With PBEsol, we obtain for Fe2 La1 O6 Pb1 in R32 a unit-cell volume (hexagonal axes, Z = 3) of 334.7 Å³ and a volume per atom of 11.16 Å³.
With r2SCAN+rVV10, we obtain for Se2 Te1 Zr1 in Pm a volume of the conventional unit cell of 208.0 Å³, a number of formula units Z of 2 and a volume per atom of 26.00 Å³.
Calculations on rock-salt TiC in Fm-3m with PBE yield a volume of the unit cell (Z = 4) of 81.42 Å³.
With r2SCAN, we obtain for In1 O6 Sc1 Te1 in P$\bar{3}$1c a volume of the unit cell of 217.1 Å³ and a number of atoms in the cell of 18.
Calculations on B1 Ir6 Zr2 in Fm$\bar{3}$m with r2SCAN yield a volume of the unit cell of 525.6 Å³ and a number of formula units Z of 4.
With r2SCAN, we obtain for Ba1 Cu1 F1 Te1 in P4/nmm a unit cell volume (8 atoms) of 184.2 Å³.
With r2SCAN+rVV10, we obtain for Ti2ClF5 in Amm2 a unit cell volume (32 atoms) of 559.4 Å³ and a volume per atom of 17.48 Å³.
With r2SCAN+U, at 300 K with vibrations, we obtain for La1 Ni1 O2 in P4/mmm a cell volume V of 53.80 Å³ and a number of formula units Z of 1.
With HSE06, we obtain for Hf2 N2 Se1 in C2/m a cell volume V (Z = 2) of 149.5 Å³.
With PBEsol, we obtain for ζ-CoZn$_{13}$ a unit cell volume (Z = 2) of 383.5 Å³.
Calculations on Al5P2AsN2 in I-4m2 with PBEsol yield a cell volume V of 320.3 Å³ and a number of formula units Z of 2.
Calculations on hafnium diphosphide in P4/nmm with r2SCAN yield a unit cell volume of 98.68 Å³ and a number of atoms in the cell of 6.
Calculations on Mo1 Si4 W1 in P4/mmm with HISS yield a unit cell volume of 78.75 Å³ and a number of formula units Z of 1.
Calculations on Bi2 Hf1 Pt2 Sr1 in R3m with PET-MAD-S 1.6 (machine-learned potential) yield a unit cell volume (hexagonal axes, Z = 3) of 470.9 Å³.
With PBE, we obtain for ellisite (Tl$_{3}$AsS$_{3}$) a cell volume (hexagonal axes, 21 atoms) of 614.0 Å³.
Calculations on PtCuS2 in P4/mmm with PBEsol yield a cell volume V (4 atoms) of 59.47 Å³ and a volume per atom of 14.87 Å³.
Calculations on Hf1 S6 Sn2 in P$\bar{3}$1m with rev-vdW-DF2 yield a unit-cell volume (9 atoms) of 207.6 Å³.
Calculations on Al1 B1 P2 in P3m1 with PET-OMAD-S (machine-learned potential) yield a conventional cell volume (4 atoms) of 62.91 Å³ and a volume per atom of 15.73 Å³.
With PBEsol, we obtain for ordered Mg$_{0.5}$Cd$_{0.5}$Te in Pmn2$_{1}$ a volume of the unit cell of 270.2 Å³ and a number of atoms in the cell of 8.
Calculations on Pb1 Si3 in C2/m with LDA yield a volume of the unit cell (Z = 4) of 369.9 Å³ and a volume per atom of 23.12 Å³.
Calculations on Ba2 In1 Li1 Te3 in P3m1 with r2SCAN+rVV10 yield a volume of the unit cell (7 atoms) of 268.7 Å³.
With r2SCAN, we obtain for Hg2 Mg2 S1 Te3 in Pmmm a conventional cell volume of 205.7 Å³, a number of formula units Z of 1 and a volume per atom of 25.71 Å³.
With r2SCAN, we obtain for lithium hexafluorophosphate in R$\bar{3}$ a unit cell volume (hexagonal axes, 24 atoms) of 256.3 Å³ and a volume per atom of 10.68 Å³.
Calculations on tetragonal cesium superoxide with PBEsol yield a volume of the unit cell of 132.6 Å³ and a number of formula units Z of 2.
Calculations on Ca4 F4 Se1 Te1 in Cmmm with PBEsol yield a conventional cell volume of 362.5 Å³ and a number of formula units Z of 2.
Calculations on Zn2GeSiSb3P in P1 with PET-OMAD-S (machine-learned potential) yield a unit-cell volume of 201.2 Å³ and a number of formula units Z of 1.
With r2SCAN, we obtain for Cd3 Li1 O4 Rb1 in Cm a cell volume V (18 atoms) of 278.8 Å³.
With r2SCAN, we obtain for potassium tribromide in R$\bar{3}$m a unit-cell volume (hexagonal axes) of 565.1 Å³ and a number of atoms in the cell of 12.
Calculations on Ge1 Mg2 N4 Sn1 in Pc with r2SCAN yield a cell volume V of 204.9 Å³ and a number of atoms in the cell of 16.
Calculations on CsTaB6O12 in R-3c with r2SCAN+rVV10 yield a unit cell volume (hexagonal axes) of 1402 Å³ and a number of atoms in the cell of 120.
With r2SCAN, we obtain for Al1 Cu5 Pt2 in Pbam a cell volume (16 atoms) of 203.4 Å³.
With r2SCAN, we obtain for Al1 Hf2 Si2 in Immm a unit cell volume of 165.8 Å³ and a number of formula units Z of 2.